First-principles data

Q: What does r²SCAN give for rhombohedral ordered PbSnSe0.5Te1.5 [#160] (+1% (0001) biaxial strain) (remark: doubtful: the cells may differ in a second way, such as a distortion that only some of them made, so their differences needn't come from the stated change)?
A: The lowest zone-center optical phonon frequency (negative if imaginary) is -47.66 cm⁻¹.

Task: estimate the MACE-MPA-0 (machine-learned potential) result for IrSb [P63/mmc].
Answer: lowest zone-center optical phonon frequency (negative if imaginary) 79.59 cm⁻¹

Task: estimate the BLYP result for ZrPtCu2 [P4/mmm].
Answer: lowest zone-center optical phonon frequency (negative if imaginary) 40.80 cm⁻¹

Task: estimate the PBEsol result for rhombohedral ordered In0.5Al0.5Y2Zn [#166].
Answer: lowest zone-center optical phonon frequency (negative if imaginary) 78.75 cm⁻¹, phonon contribution to the basal-plane electrical resistivity at 300 K 49.68 μΩ cm, phonon-limited electrical resistivity ρc at 300 K 69.61 μΩ cm, total EPC strength λ 0.263 and electronic mean free path ℓ at 300 K 5.910 nm

Task: estimate the r²SCAN result for cubic O6Ra2SeZn [#225].
Answer: lowest zone-center optical phonon frequency (negative if imaginary) 59.58 cm⁻¹

Task: estimate the r²SCAN result for V4RhAu3 [I4/mmm] (on the lattice of Ta4RhAu3) (remark: doubtful: the cells may be in different spin or electronic states, so their differences needn't come from the stated change).
Answer: lowest zone-center optical phonon frequency (negative if imaginary) -50.45 cm⁻¹

Task: estimate the r²SCAN result for orthorhombic ordered Cs0.25K0.75Cl [#65] (under biaxial strain of +4.5% in the (010) plane, other dimensions fixed).
Answer: lowest zone-center optical phonon frequency (negative if imaginary) 43.49 cm⁻¹

Task: estimate the PET-OMat-S (machine-learned potential) result for trigonal MoN4TiV2 [#156].
Answer: lowest zone-center optical phonon frequency (negative if imaginary) 141.4 cm⁻¹

Q: What does PBEsol give for rhombohedral Mg6SeTe5 [#146] (+3% (10-10) biaxial strain)?
A: The lowest zone-center optical phonon frequency (negative if imaginary) is 39.48 cm⁻¹.

Task: estimate the r²SCAN result for WTa3 [Cmmm].
Answer: lowest zone-center optical phonon frequency (negative if imaginary) 72.31 cm⁻¹, total EPC strength λ 0.712 and electronic mean free path ℓ at 300 K 4.867 nm

Task: estimate the HSE06 result for SiS2 [Pna21] (+0.75% biaxial strain in the (001) plane).
Answer: lowest zone-center optical phonon frequency (negative if imaginary) 90.17 cm⁻¹

Q: What does r²SCAN give for Cs2LiAg3F6 [C2]?
A: The lowest zone-center optical phonon frequency (negative if imaginary) is 25.58 cm⁻¹, the average high-frequency dielectric constant is 2.787 and the mean long-wavelength refractive index is 1.669.

Task: estimate the PET-OMat-S (machine-learned potential) result for tetragonal Co2GaSc3 [#123].
Answer: lowest zone-center optical phonon frequency (negative if imaginary) 96.84 cm⁻¹

Task: estimate the HSE06 result for orthorhombic RhV [#65] (+1.5% (100) biaxial strain).
Answer: lowest zone-center optical phonon frequency (negative if imaginary) 147.7 cm⁻¹

Task: estimate the r²SCAN result for monoclinic Ag2S3Si [#14].
Answer: lowest zone-center optical phonon frequency (negative if imaginary) 26.73 cm⁻¹, average high-frequency dielectric constant 5.807 and mean long-wavelength refractive index 2.410

Q: What does PBEsol give for orthorhombic Al3PSb2 [#44] (+1.5% (001) biaxial strain)?
A: The lowest zone-center optical phonon frequency (negative if imaginary) is 64.57 cm⁻¹, the mean phonon thermal conductivity κph at a temperature of 300 K is 28.63 W m⁻¹ K⁻¹ and the directionally averaged lattice thermal conductivity at 300 K without isotope scattering is 29.31 W m⁻¹ K⁻¹.

Q: What does PET-OMat-S (machine-learned potential) give for trigonal ordered Mg0.25Hg0.5Zn0.25Te [#156] (under +2.25% shear between [11-20] and [0001])?
A: The lowest zone-center optical phonon frequency (negative if imaginary) is 18.59 cm⁻¹.

Task: estimate the PBEsol result for rhombohedral MoO2V [#166].
Answer: lowest zone-center optical phonon frequency (negative if imaginary) 141.7 cm⁻¹

Q: What does PBEsol give for orthorhombic BrGaH [#71] (remark: doubtful)?
A: The lowest zone-center optical phonon frequency (negative if imaginary) is -113.7 cm⁻¹.

Q: What does PET-OMat-S (machine-learned potential) give for cubic ordered MgTe0.25Se0.75 [#221] (-2% (111) biaxial strain)?
A: The lowest zone-center optical phonon frequency (negative if imaginary) is 50.25 cm⁻¹.

Task: estimate the SevenNet-l3i5 (machine-learned potential) result for tetragonal ScYZr [#107].
Answer: lowest zone-center optical phonon frequency (negative if imaginary) 73.41 cm⁻¹

Task: estimate the r²SCAN result for trigonal CGe11 [#156].
Answer: lowest zone-center optical phonon frequency (negative if imaginary) 42.94 cm⁻¹

Task: estimate the MACE-MPA-0 (machine-learned potential) result for tetragonal CTiY [#129] (in the unit cell of YTiO).
Answer: lowest zone-center optical phonon frequency (negative if imaginary) 120.1 cm⁻¹

Task: estimate the PBEsol result for tetragonal WO3 (tungstic oxide) [#113] (under biaxial strain of -2.25% in the (100) plane, other dimensions fixed).
Answer: lowest zone-center optical phonon frequency (negative if imaginary) -187.2 cm⁻¹

Q: What does MACE-MPA-0 (machine-learned potential) give for monoclinic B6Cr3Mo2W [#5] (in the unit cell of Ta3Mo2WB6)?
A: The lowest zone-center optical phonon frequency (negative if imaginary) is 100.6 cm⁻¹.

Q: What does r²SCAN give for FeAlGe [P4/nmm] (+6.75% shear strain between [110] and [001])?
A: The lowest zone-center optical phonon frequency (negative if imaginary) is 153.3 cm⁻¹.

Task: estimate the vdW-DF-C09 result for Sr2STe [P4/mmm].
Answer: lowest zone-center optical phonon frequency (negative if imaginary) 55.24 cm⁻¹

Task: estimate the PBEsol result for tetragonal InSeZr [#129].
Answer: lowest zone-center optical phonon frequency (negative if imaginary) 48.18 cm⁻¹

Task: estimate the PET-MAD-S 1.6 (machine-learned potential) result for SrPt3In2 [P6/mmm] (on the lattice of SrPt3Al2).
Answer: lowest zone-center optical phonon frequency (negative if imaginary) 38.61 cm⁻¹

Task: estimate the HSE06+D3(BJ) result for monoclinic Cl2FOP [#14] (4 GPa).
Answer: lowest zone-center optical phonon frequency (negative if imaginary) 47.32 cm⁻¹

Task: estimate the PBEsol result for tetragonal HfZnZr4 [#123].
Answer: lowest zone-center optical phonon frequency (negative if imaginary) 51.77 cm⁻¹, phonon contribution to the basal-plane electrical resistivity at 300 K 53.57 μΩ cm, phonon-limited electrical resistivity ρc at 300 K 121.9 μΩ cm, total EPC strength λ 0.868 and electronic mean free path ℓ at 300 K 1.949 nm

Task: estimate the PBEsol result for tetragonal CaRhSn5 [#123].
Answer: lowest zone-center optical phonon frequency (negative if imaginary) 53.85 cm⁻¹, phonon contribution to the basal-plane electrical resistivity at 300 K 32.84 μΩ cm, phonon-limited electrical resistivity ρc at 300 K 38.01 μΩ cm, total EPC strength λ 0.548 and electronic mean free path ℓ at 300 K 6.433 nm